formula & space group & system & observed & functional & result \\
\hline
willemite (O4SiZn2) & - & - & linear thermal expansion coefficient = 0.8 10⁻⁶/K (willemite, 300 K, average over axes), Grüneisen parameter = 0.52 (willemite, high-temperature limit, thermal expansion), heat capacity = 121.3 J/(mol K) (willemite, 298 K) & first-order quasi-harmonic phonons in HSE06 (with r2SCAN's k-mesh correction) & HSE06 direction-averaged linear CTE at room temperature 1.3 ×10⁻⁶ K⁻¹; average linear CTE (300–1000 K, HSE06) 2.7 ×10⁻⁶ K⁻¹; HSE06-calculated mean Grüneisen constant at room temperature 0.22; isochoric temperature derivative of pressure at room temperature from the HSE06 hybrid functional 0.51 MPa/K; B_Reuss at room temperature from HSE06 132.2 GPa; HSE06 isobaric heat capacity at room temperature 123.2 J/(mol K) \\
Al2Cu4Ti3 & P-3m1, No. 164 & (11-20)-oriented surface, 4.2 Å film & - & PBEsol+DMFT & Sommerfeld coefficient 43.308 mJ/(mol K²) \\
RhCo3Ni2Al6 & I4/mmm & - & - & PBEsol+DMFT & Sommerfeld coefficient 25.81 mJ/(mol K²) \\
Pt2Mo-type MoNi2 & - & - & - & PBEsol+DMFT & Sommerfeld coefficient 6.117 mJ/(mol K²) \\